MACE-MPA-0 (machine-learned potential) gives L12 Pt3In a unit cell volume (4 atoms) of 66.74 Å³.

r2SCAN predicts that the Zr-Ir-Bi compound ZrIrBi (F-43m, #216) has a unit cell volume of 268.0 Å³ and a number of atoms in the cell of 12.

PET-MAD-S 1.6 (machine-learned potential) predicts that 2H-CuInO2 has a unit cell volume (8 atoms) of 109.1 Å³.

MACE-MPA-0 (machine-learned potential) gives BaTa2O6 (barium tantalum oxide) (P-31m, #162) a volume of the unit cell of 145.0 Å³ and a number of atoms in the cell of 9.

HSE06+D3(BJ) predicts that Ti2SiAsTe2 (P-4m2, #115) has a cell volume V (Z = 1) of 113.2 Å³.

PBE predicts that Ta2NbSbO10 (Pm) has a conventional cell volume (Z = 1) of 198.2 Å³.

r2SCAN gives FeGe2 (iron germanide) (Fmmm, #69) a volume of the unit cell (24 atoms) of 343.3 Å³.

HISS+SOC gives Cs2PbCl6 (cesium lead chloride) (P-3m1, #164) a unit-cell volume of 297.1 Å³ and a number of atoms in the cell of 9.